First-principles data

- CuFe$_{3}$O$_{12}$Ti$_{4}$ in Im$\bar{3}$: r²SCAN+U largest atomic moment 3.87 μB, magnetisation 0.00 T, lead of parallel spins over the best other order -12 meV per magnetic atom
- HgPb$_{5}$Sn$_{2}$ in P4/mmm: r2SCAN net magnetic moment 0.00 μB/atom
- B3 OZn: HSE06 calculated least direct gap 2.43 eV; vs lab value: band gap 3.27 eV (zinc blende)
- CoMn$_{3}$O$_{8}$Tl in R$\bar{3}$m: r²SCAN+rVV10 largest atomic moment 2.55 μB, magnetisation 0.38 T, lead of parallel spins over the best other order -1 meV per magnetic atom
- Ge$_{3}$W$_{2}$ in I4/mmm: PET-OMAD-S (machine-learned potential) lowest optical phonon at the zone centre (negative if imaginary) 84.44 cm⁻¹
- Cu, slab cut parallel to the (110) plane, thickness ~8 Å, Pd replacing the outermost Cu atoms: PBEsol work function 4.81 eV
- PtBr2 in C2/c: r²SCAN+rVV10 calculated least direct gap 1.49 eV
- CuO$_{4}$RbY$_{2}$ in R$\bar{3}$m, temperature: 300: Boltzmann equation in PET-MAD, on a structure that the potential relaxed and DFT didn't share of the lattice thermal conductivity that is tunnelling between modes at 300 K by the Boltzmann equation in a learned potential 5 %, share of the heat-carrying phonons' scattering that is by four-phonon collisions at 300 K by the Boltzmann equation in a learned potential 10 %, free path beyond which half of the heat is carried at 300 K by the Boltzmann equation in a learned potential 10.3 nm
- Bi2O3 in Fd-3m, -0.5% biaxial strain in the (111) plane: PET-OMAD-S+D3(BJ) (machine-learned potential) energy relative to the unstrained cell 0.266 meV/atom, mean in-plane stress, positive in tension -0.521 GPa
- Ir$_{5}$NiSi$_{2}$ in Fmm2: r2SCAN density 16.78 g/cm³, cohesive energy 6.57 eV/atom, states at Fermi level 0.52 per eV per atom
- chalcopyrite AgGaS$_{2}$: PBE (remark: doubtful) mean electronic relative permittivity 7.224, long-wavelength refractive index (mean over directions) 2.688; vs lab value: electronic permittivity 5.7 (chalcopyrite), refractive index 2.4 (chalcopyrite)
- Al$_{2}$Ta$_{3}$W$_{3}$ in R32: rev-vdW-DF2 calculated band gap 0.00 eV
- PrYO2F2 in R3m: PBEsol largest spin moment on one atom 1.856 μB
- PtSnS in Pca21: HSE06 calculated least direct gap 1.12 eV
- HfSnSSe3 in P3m1, at 1.5 GPa: LDA calculated band gap 0.00 eV
- AlB2-type B$_{2}$Sc, +1.6% equibiaxial strain in (10$\bar{1}$0): PBE calculated band gap 0.00 eV; vs lab value: unstrained B2Sc (P6/mmm): band gap 0 eV (a metal, no gap)
- BGe$_{3}$Hf$_{5}$ in P6$_{3}$/mcm: r²SCAN+rVV10 density 12.11 g/cm³, energy above competing phases 10 meV/atom, cohesive energy 6.60 eV/atom, states at Fermi level 0.54 per eV per atom
- BO$_{3}$Y in R$\bar{3}$c: HSE06 calculated band gap 7.05 eV
- BFO$_{3}$Zr in Pmma: an optimally tuned hybrid (PBE-based) tuned share of exact exchange at short range 34.6 %, spread of the Wannier function that it's tuned on 0.98 Å²
- ITl in P6$_{3}$/mmc: HSE06 calculated band gap 2.21 eV; vs lab value: ITl (Cmcm): band gap 2.8 eV
- AgCs$_{2}$F$_{6}$ in I4/mmm: HSE06 calculated band gap 2.28 eV
- InMoS$_{2}$ in P$\bar{6}$m2: r²SCAN+rVV10, from the Fermi surface mean plasma frequency 5.43 eV
- F$_{6}$LaLu in Pmn2$_{1}$: r2SCAN net magnetic moment 0.00 μB/atom
- B$_{4}$MoNb in Immm: r2SCAN volume 9.0 Å³/atom